{"formula": "Hf4Pt4InGaSb2", "sg": "I-4", "xc": "PET-OMat-S (machine-learned potential)", "unit cell volume [Å³]": 507.7, "number of formula units Z": 2}